First-principles data

When Sc₂O (Fd3̄m) is calculated with r2SCAN, the unit cell volume (Z = 16) is 745.4 Å³.
When zinc blende BeS is calculated with PBEsol, the unit cell volume (Z = 4) is 113.2 Å³ and the volume per atom is 14.15 Å³.
When Sc₃Pt₂Zn (P4/mmm) is calculated with optB88-vdW, the volume of the conventional unit cell (Z = 1) is 108.1 Å³ and the volume per atom is 18.01 Å³.
When NbInF₃ (Pm3̄m) is calculated with PBEsol (remark: doubtful: two programs disagree under PBEsol), the cell volume V (Z = 1) is 76.42 Å³.
When SiC (P3m1) is calculated with MACE-MPA-0 (machine-learned potential) (remark: doubtful: it relaxed to a cell whose proportions differ from the given one's by over 8%), the cell volume V is 85.24 Å³ and the number of atoms in the cell is 8.
When Ta2MnFeRu4 (I4/mmm) is calculated with HSE12s, the unit cell volume (Z = 2) is 234.5 Å³.
We ran r2SCAN on LiCa₂InO₄ (P2/m) and found that its volume of the conventional unit cell (8 atoms) is 98.16 Å³.
We ran r²SCAN+SOC on Cs4KH5 (R-3m) and found that its cell volume (hexagonal axes) is 908.6 Å³ and its number of atoms in the cell is 30.
We ran r2SCAN on YZn₄Al₄P₈ (P3̄m1) and found that its volume of the unit cell is 338.0 Å³ and its number of atoms in the cell is 17.
We ran r2SCAN on SmF3 (P-3c1) and found that its unit cell volume is 293.5 Å³ and its number of atoms in the cell is 24.
When NaLiCO₃ (C2/m) is calculated with PBE, the unit cell volume is 275.0 Å³, the number of formula units Z is 4 and the volume per atom is 11.46 Å³.
When Sb₂GaN₃ (Cm) is calculated with PET-OMat-S (machine-learned potential), the cell volume (Z = 4) is 409.5 Å³ and the volume per atom is 17.06 Å³.
We ran r2SCAN on CuTaO3 (C2/m) and found that its volume of the unit cell (40 atoms) is 548.4 Å³.
We ran PBEsol on KLiCdO₂ (P3m1) and found that its unit-cell volume is 71.61 Å³ and its number of formula units Z is 1.
When HfTa₂Pt₂S₁₀ (C2/m) is calculated with HSE06+D3(BJ), the unit cell volume is 564.1 Å³ and the number of formula units Z is 2.
We ran r2SCAN on Zn₁₆Hf₇NbO₃₂ (C2/m) and found that its volume of the conventional unit cell (Z = 2) is 1419 Å³.
We ran rVV10 on Hf₃ZrC₄ (P6̄m2) and found that its cell volume (8 atoms) is 103.3 Å³.
When RuCuP (F4̄3m) is calculated with r²SCAN+SOC, the cell volume V (Z = 4) is 160.8 Å³.
We ran r2SCAN on K₄PI (R3̄m) and found that its cell volume V (hexagonal axes) is 797.7 Å³ and its number of formula units Z is 3.
We ran r2SCAN on Ti₄Nb₂Al₃C₃ (C2/c) and found that its cell volume is 673.9 Å³, its number of formula units Z is 4 and its volume per atom is 14.04 Å³.
We ran PET-MAD-S 1.6 (machine-learned potential) on BaCaBiF (P4/nmm) and found that its cell volume is 243.7 Å³, its number of atoms in the cell is 8 and its volume per atom is 30.46 Å³.
We ran PBE on TiGe (P63/mmc) and found that its cell volume V is 72.32 Å³, its number of atoms in the cell is 4 and its volume per atom is 18.08 Å³.
We ran r2SCAN on CaPdSn (Pnma) and found that its cell volume (Z = 4) is 271.9 Å³.
We ran MACE-MPA-0 (machine-learned potential) on K₂PdF₄ (I4/mmm) and found that its conventional cell volume (Z = 2) is 249.9 Å³ and its volume per atom is 17.85 Å³.